Computed values

With r²SCAN+rVV10, we obtain for CaHfBi [P4/nmm] a wavelength (dip in reflectance) of 530 nm and a reflectance (dip in reflectance) of 32 %.
With r2SCAN, we obtain for SrCaAu2 [P4/mmm] a wavelength (dip in reflectance) of 520 nm and a reflectance (dip in reflectance) of 27 %.
Calculations on hexagonal intermetallic Ag<sub>6</sub>ZnAl [P-6m2, No. 187] with r2SCAN yield a wavelength (dip in reflectance) of 420 nm and a reflectance (dip in reflectance) of 57 %.
With r2SCAN, we obtain for Zr3CSb [Cmcm] a wavelength (dip in reflectance) of 390 nm and a reflectance (dip in reflectance) of 39 %.
Calculations on orthorhombic intermetallic Ru<sub>3</sub>PtGa<sub>4</sub> [Pmmm, No. 47] with r2SCAN yield a wavelength (dip in reflectance) of 740 nm and a reflectance (dip in reflectance) of 40 %.
Calculations on tetragonal intermetallic HfTaMo<sub>2</sub> [P4/mmm, No. 123] with r2SCAN yield a wavelength (dip in reflectance) of 460 nm and a reflectance (dip in reflectance) of 44 %.
With r2SCAN, we obtain for tetragonal Cu<sub>15</sub>Al<sub>4</sub>Si (copper aluminum silicide) [P4/mmm, No. 123] a wavelength (dip in reflectance) of 530 nm and a reflectance (dip in reflectance) of 45 %.
Calculations on tetragonal intermetallic MgHfPt [P4/nmm, No. 129] with r2SCAN yield a wavelength (dip in reflectance) of 690 nm and a reflectance (dip in reflectance) of 60 %.
Calculations on Mg5Ru [C2/m] with r2SCAN yield a wavelength (dip in reflectance) of 630 nm and a reflectance (dip in reflectance) of 53 %.
Calculations on rhombohedral copper gallium telluride [R3m, No. 160] with r²SCAN+rVV10 yield a wavelength (dip in reflectance) of 650 nm and a reflectance (dip in reflectance) of 29 %.
Calculations on hexagonal Sc<sub>2</sub>ZnC (scandium zinc carbide) [P6<sub>3</sub>/mmc, No. 194] with r2SCAN yield a wavelength (dip in reflectance) of 740 nm and a reflectance (dip in reflectance) of 40 %.
Calculations on Ba3Cu4Al2 [C2/m] with r2SCAN yield a wavelength (dip in reflectance) of 400 nm and a reflectance (dip in reflectance) of 33 %.
Calculations on rhombohedral intermetallic Sc<sub>4</sub>Co<sub>3</sub>Pt [R-3m, No. 166] with r2SCAN yield a wavelength (dip in reflectance) of 470 nm and a reflectance (dip in reflectance) of 44 %.
With r2SCAN, we obtain for cubic intermetallic YRh<sub>2</sub>In [Fm-3m, No. 225] a wavelength (dip in reflectance) of 630 nm and a reflectance (dip in reflectance) of 41 %.
With r2SCAN, we obtain for hexagonal intermetallic ZrRhSn [P-62c, No. 190] a wavelength (dip in reflectance) of 450 nm and a reflectance (dip in reflectance) of 47 %.
Calculations on SrAg2Ga3 [Cmcm] with r2SCAN yield a wavelength (dip in reflectance) of 700 nm and a reflectance (dip in reflectance) of 60 %.
With r2SCAN, we obtain for hexagonal intermetallic YHf<sub>3</sub> [P6<sub>3</sub>/mmc, No. 194] a wavelength (dip in reflectance) of 480 nm and a reflectance (dip in reflectance) of 49 %.
Calculations on orthorhombic LaYAlSi (lanthanum yttrium aluminum silicide) [Amm2, No. 38] with r2SCAN yield a wavelength (dip in reflectance) of 550 nm and a reflectance (dip in reflectance) of 44 %.
Calculations on tetragonal intermetallic Co<sub>4</sub>Ir [I4/m, No. 87] with r2SCAN yield a wavelength (dip in reflectance) of 460 nm and a reflectance (dip in reflectance) of 58 %.
Calculations on Fe2RhSi [P4mm] with r2SCAN yield a wavelength (dip in reflectance) of 470 nm and a reflectance (dip in reflectance) of 49 %.
Calculations on tetragonal dysprosium disulfide [P4/nmm, No. 129] with r2SCAN yield a wavelength (dip in reflectance) of 440 nm and a reflectance (dip in reflectance) of 13 %.
With r2SCAN, we obtain for monoclinic intermetallic HfZr<sub>5</sub>Rh<sub>6</sub> [C2/m, No. 12] a wavelength (dip in reflectance) of 450 nm and a reflectance (dip in reflectance) of 43 %.
With r2SCAN, we obtain for tetragonal intermetallic BaNiRhSn<sub>2</sub> [I-4m2, No. 119] a wavelength (dip in reflectance) of 690 nm and a reflectance (dip in reflectance) of 42 %.
Calculations on tetragonal intermetallic MgPd<sub>2</sub>Ga<sub>2</sub> [P4/mbm, No. 127] with r2SCAN yield a wavelength (dip in reflectance) of 400 nm and a reflectance (dip in reflectance) of 44 %.
Calculations on cubic intermetallic MnRuIrAl [F-43m, No. 216] with r2SCAN yield a wavelength (dip in reflectance) of 410 nm and a reflectance (dip in reflectance) of 50 %.
With r2SCAN, we obtain for tetragonal intermetallic VGa<sub>2</sub>Al [I-4m2, No. 119] a wavelength (dip in reflectance) of 400 nm and a reflectance (dip in reflectance) of 48 %.
Calculations on hexagonal intermetallic BaSr<sub>2</sub>Sn<sub>6</sub> [P6/mmm, No. 191] with r2SCAN yield a wavelength (dip in reflectance) of 460 nm and a reflectance (dip in reflectance) of 44 %.
With r2SCAN, we obtain for orthorhombic Ba<sub>2</sub>CaBiO<sub>5</sub> (barium calcium bismuth oxide) [Cmc2<sub>1</sub>, No. 36] a wavelength (dip in reflectance) of 650 nm and a reflectance (dip in reflectance) of 10 %.
Calculations on Sr3Ge2Si2 [Immm] with r2SCAN yield a wavelength (dip in reflectance) of 650 nm and a reflectance (dip in reflectance) of 26 %.
Calculations on monoclinic TlSn<sub>2</sub>Br<sub>6</sub> (thallium tin bromide) [C2/m, No. 12] with r²SCAN+rVV10 yield a wavelength (dip in reflectance) of 480 nm and a reflectance (dip in reflectance) of 12 %.
Calculations on Hf3IrCu2Al3 [P-62m] with r2SCAN yield a wavelength (dip in reflectance) of 470 nm and a reflectance (dip in reflectance) of 42 %.
Calculations on tetragonal intermetallic Zn<sub>9</sub>Ga<sub>2</sub>Al [P4/mmm, No. 123] with r2SCAN yield a wavelength (dip in reflectance) of 520 nm and a reflectance (dip in reflectance) of 76 %.